* La4Ni13Br (R-3m): a learned potential, on slabs that it relaxed and DFT didn't ⟨γ⟩_Wulff (MLIP-relaxed slabs, not DFT-relaxed) 0.71 J m⁻², Wulff area fraction of the main facet family from slabs relaxed with a machine-learning potential but not with DFT 67 %, flatness of the equilibrium crystal shape from slabs relaxed with a machine-learning potential rather than DFT 4.02, Wulff shape elongation (MLIP-relaxed slabs, no DFT relaxation) 1, ECS sphericity from MLFF-relaxed slabs without DFT relaxation 0.68